First-principles data

At the r²SCAN level, monoclinic Cu2Ba3Ge4 [C2/m] shows a L* value of 67, a colour parameter a* of 3, a b* coordinate in CIELAB colour space of 1 and a chroma in the CIE L*a*b* colour space of 4.